C54 TiSi2 [Fddd], Fe substituting for Ti, 1 in 12; DFT (PBEsol); density of states within about 0.4 eV of the Fermi level: 0.362 states/eV per atom
BaMn3O6 [C2/m]; DFT (PBEsol) (remark: not the ground state); density of states within about 0.4 eV of the Fermi level: 0.393 states/eV per atom; spin polarisation near the Fermi level: -9.73 %; largest spin moment on one atom: 3.068 μB
GaAl5 [P-3m1], neutral vacancy on the Ga sublattice (V_Ga), simulation box of 24 atoms; optB86b-vdW; density of states within about 0.4 eV of the Fermi level: 0.400 states/eV per atom
LuMn6Se8 [Fm-3m]; r2SCAN meta-GGA (remark: not the ground state); density of states within about 0.4 eV of the Fermi level: 0.234 states/eV per atom; spin polarisation near the Fermi level: 36.45 %; shear modulus (Hill average): 9.10 GPa; Young's modulus (Hill average): 25.58 GPa; elastic constant C11: 62.87 GPa; elastic constant C12: 36.21 GPa
Hf6RuIn2 [P-62m], neutral Ru-on-Hf antisite defect (Ru_Hf) (14-fold site), simulation box of 27 atoms; DFT (PBEsol); density of states within about 0.4 eV of the Fermi level: 0.858 states/eV per atom
Ca3Ag8Ga [Cm], neutral vacancy on the Ag sublattice (V_Ag) (site 2 of 4), simulation box of 36 atoms; DFT (PBEsol); density of states within about 0.4 eV of the Fermi level: 0.420 states/eV per atom
LaCo5P3 [Cmcm], substitutional Cl on the P site (Cl_P) (6-fold site), sublattice concentration 1/12; optPBE-vdW; density of states within about 0.4 eV of the Fermi level: 0.804 states/eV per atom
LaNi4Cu [F-43m]; DFT (PBEsol); density of states within about 0.4 eV of the Fermi level: 1.018 states/eV per atom
HfZr2MoC4 [R3m], substitutional W on the Mo site (W_Mo), sublattice concentration 1/4; HSE06 hybrid DFT (remark: doubtful: the cells may differ in a second way, such as a distortion that only some of them made, so their differences needn't come from the stated change); density of states within about 0.4 eV of the Fermi level: 0.159 states/eV per atom
AlB2-type hafnium diboride, substitutional Te on the B site (Te_B), sublattice concentration 1/16; r2SCAN+SOC; density of states within about 0.4 eV of the Fermi level: 0.257 states/eV per atom
Sc6PtSn2 [P31m]; r2SCAN meta-GGA; density of states within about 0.4 eV of the Fermi level: 1.140 states/eV per atom
MgNiAu6 [P4/mmm]; r2SCAN meta-GGA; density of states within about 0.4 eV of the Fermi level: 0.441 states/eV per atom